Crystal	Symmetry	Functional	Result
UNpO5	C2/c, monoclinic	DFT (r2SCAN)	c-axis electron effective mass 1.8 m₀; electron effective mass along the b axis 7.1 m₀
Zn2NiWO6	P2_1/c, monoclinic	r²SCAN+U	total magnetic moment per atom 0.00 μB per atom